With a learned potential, harmonic, on a structure that the potential relaxed and DFT didn't, we obtain for Sr6Mg2Cd13As14 in P-3, No. 147 (element: Cd) an upper-to-lower edge frequency ratio of the lowest phonon band gap (machine-learning potential, 1 if no gap) of 1.23, a vibrational zero-point energy calculated with a machine learning force field of 23.7 meV atom⁻¹, a vibrational contribution to the entropy at T = 298 K (ML potential) of 1421 J/(mol K), a cadmium phonon band centre from a machine-learned interatomic potential of 94 cm-1 and a one-dimensional root-mean-square displacement of cadmium at 298 K (MLIP) of 0.125 angstrom.
Calculations on Ge3As6S in C2/m, No. 12 with PET-MAD, harmonic, on a structure that the potential relaxed and DFT didn't yield an upper-to-lower edge frequency ratio of the lowest phonon band gap (machine-learning potential, 1 if no gap) of 1.05, a vibrational zero-point energy calculated with a machine learning force field of 31.9 meV atom⁻¹ and a vibrational contribution to the entropy at T = 298 K (ML potential) of 352 J/(mol K).
Calculations on RbBiO3 in Pm-3m, No. 221 with a learned potential, harmonic, on a structure that the potential relaxed and DFT didn't yield an upper-to-lower edge frequency ratio of the lowest phonon band gap (machine-learning potential, 1 if no gap) of 1.03, a vibrational zero-point energy calculated with a machine learning force field of 43.8 meV atom⁻¹, a vibrational contribution to the entropy at T = 298 K (ML potential) of 143.5 J/(mol K) and an octahedral tilt mode frequency (machine-learned potential, negative if imaginary) of 47 cm-1.
Calculations on Mg3Mn2N4 in C2/m, No. 12 with PET-OMat, harmonic, on a structure that the potential relaxed and DFT didn't yield an upper-to-lower edge frequency ratio of the lowest phonon band gap (machine-learning potential, 1 if no gap) of 1, a vibrational zero-point energy calculated with a machine learning force field of 66.5 meV atom⁻¹ and a vibrational contribution to the entropy at T = 298 K (ML potential) of 150.3 J/(mol K).
With PET-MAD, harmonic, on a structure that the potential relaxed and DFT didn't, we obtain for Li6TiSi in P4/nmm, No. 129 an upper-to-lower edge frequency ratio of the lowest phonon band gap (machine-learning potential, 1 if no gap) of 1, a vibrational zero-point energy calculated with a machine learning force field of 46.1 meV atom⁻¹ and a vibrational contribution to the entropy at T = 298 K (ML potential) of 196.0 J/(mol K).
With PET-OMat, harmonic, on a structure that the potential relaxed and DFT didn't, we obtain for Ba2SmMgN3 in C2/m, No. 12 an upper-to-lower edge frequency ratio of the lowest phonon band gap (machine-learning potential, 1 if no gap) of 1.28, a vibrational zero-point energy calculated with a machine learning force field of 44.1 meV atom⁻¹ and a vibrational contribution to the entropy at T = 298 K (ML potential) of 205.1 J/(mol K).
With a learned potential, harmonic, on a structure that the potential relaxed and DFT didn't, we obtain for Hf6CoBi2 in P-62m, No. 189 an upper-to-lower edge frequency ratio of the lowest phonon band gap (machine-learning potential, 1 if no gap) of 1.07, a vibrational zero-point energy calculated with a machine learning force field of 21.6 meV atom⁻¹ and a vibrational contribution to the entropy at T = 298 K (ML potential) of 374.4 J/(mol K).
With a learned potential, harmonic, on a structure that the potential relaxed and DFT didn't, we obtain for Sr2LaAuO6 in P2_1/c, No. 14 (element: Au) an upper-to-lower edge frequency ratio of the lowest phonon band gap (machine-learning potential, 1 if no gap) of 1.11, a vibrational zero-point energy calculated with a machine learning force field of 55.7 meV atom⁻¹, a vibrational contribution to the entropy at T = 298 K (ML potential) of 242 J/(mol K), a gold phonon band centre from a machine-learned interatomic potential of 210 cm-1 and a one-dimensional root-mean-square displacement of gold at 298 K (MLIP) of 0.055 angstrom.
Calculations on KNa2LiBe2F8 in P-3, No. 147 (element: Na) with a learned potential, harmonic, on a structure that the potential relaxed and DFT didn't yield an upper-to-lower edge frequency ratio of the lowest phonon band gap (machine-learning potential, 1 if no gap) of 1.06, a vibrational zero-point energy calculated with a machine learning force field of 62.2 meV atom⁻¹, a vibrational contribution to the entropy at T = 298 K (ML potential) of 321 J/(mol K), a sodium phonon band centre from a machine-learned interatomic potential of 182 cm-1 and a one-dimensional root-mean-square displacement of sodium at 298 K (MLIP) of 0.134 angstrom.
Calculations on SnMo3SiN5 in P-1, No. 2 with PET-MAD, harmonic, on a structure that the potential relaxed and DFT didn't yield an upper-to-lower edge frequency ratio of the lowest phonon band gap (machine-learning potential, 1 if no gap) of 1.04, a vibrational zero-point energy calculated with a machine learning force field of 76.6 meV atom⁻¹ and a vibrational contribution to the entropy at T = 298 K (ML potential) of 177 J/(mol K).
With PET-MAD, harmonic, on a structure that the potential relaxed and DFT didn't, we obtain for YAu3S3 in P2/c an upper-to-lower edge frequency ratio of the lowest phonon band gap (machine-learning potential, 1 if no gap) of 1.07, a vibrational zero-point energy calculated with a machine learning force field of 31.4 meV atom⁻¹ and a vibrational contribution to the entropy at T = 298 K (ML potential) of 279.3 J/(mol K).
With PET-MAD, harmonic, on a structure that the potential relaxed and DFT didn't, we obtain for Ba2Al2Te5 in Pbca, No. 61 an upper-to-lower edge frequency ratio of the lowest phonon band gap (machine-learning potential, 1 if no gap) of 1.65, a vibrational zero-point energy calculated with a machine learning force field of 24.0 meV atom⁻¹ and a vibrational contribution to the entropy at T = 298 K (ML potential) of 391.5 J/(mol K).